DFT results

Crystal  Space group  Case  Functional  Remark  Result
MnCoNiGe  No. 216  -  r2SCAN  -  unscreened Drude plasma energy 5.67 eV; lowest plasmon energy 16.58 eV; solar absorptance αs (opaque) 48 %; visible light transmission (VLT) through a 10 nm film 24 %; ⟨ε2^inter⟩ (800–2500 nm) 5.7
AgMg(CO3)2  P-1  -  r2SCAN shifted to the HSE06 gap  -  calculated absorption onset relative to the band gap 0.12 eV; threshold energy for direct absorption of 10 per micrometer 2.35 eV; direct absorption coefficient at 589 nm 0.71 per μm; η_max of an ideal 0.5 μm thick solar cell (direct transitions only) 19.0 %
BaTaAsO6  No. 149  -  r2SCAN  -  wavenumber ν̃ of the most intense IR line 460 cm⁻¹; IR intensity of the most intense mode 3282 km/mol; IR intensity summed over all modes 7429 km/mol; frequency of the highest polar LO mode 705 cm⁻¹
Au4BiP10  No. 160  -  r2SCAN  -  calculated VBM–CBM gap 0.00 eV
Cu2Ga2Se3S  No. 5  at 4 GPa  MS1  -  average volume per atom 20.0 Å³ per atom
Tl3IBr2  No. 164  -  r2SCAN+rVV10 shifted to the HSE06 gap  -  static refractive index n(0) 2.28; electronic dielectric constant 5.20; refractive index at 589 nm 2.44; long-wavelength birefringence 0.004; optical birefringence at 589 nm 0.004; threshold energy for direct absorption of 1 per micrometer 2.70 eV
ScTeSe  No. 63  -  r2SCAN+rVV10  -  number of electrons in occupied 3d states per Sc atom 1.7; number of electrons in occupied 5s states per Te atom 1.8; occupied Te 5s band center relative to the Fermi level -11.45 eV; number of electrons in occupied 5p states per Te atom 4.3; occupied Te 5p band center relative to the Fermi level -3.05 eV; number of electrons in occupied 4p states per Se atom 4.8
La2Rh  R-3m  -  PBEsol  without LO-TO splitting  highest phonon wavenumber at q = 0 (without LO–TO splitting) 134 cm⁻¹